With optB88-vdW, we obtain for In<sub>4</sub>SiGe<sub>3</sub>O<sub>14</sub> (P1) (remark: doubtful: it includes the strain energy of another functional's geometry) a formation energy of -2.0 eV atom⁻¹.
Calculations on Ni5Ge2Si3 (P2/m) with WC (remark: doubtful: it includes the strain energy of another functional's geometry) yield a formation energy of -0.3 eV atom⁻¹.
Calculations on HfZrRh<sub>4</sub>Zn<sub>2</sub> (P4/mmm) with DFT (r2SCAN) yield a formation energy of -0.9 eV atom⁻¹.
With DFT (r2SCAN), we obtain for TiW<sub>5</sub> (Cmmm) a formation energy of 0.0 eV atom⁻¹.